Computed values

orthorhombic Pd₆Al₅ [Immm], P interstitial defect | r2SCAN meta-GGA | effective volume of one added phosphorus atom: 10.5 Å3 | change in the cell's net magnetic moment due to a single phosphorus interstitial: 0.00 Bohr magnetons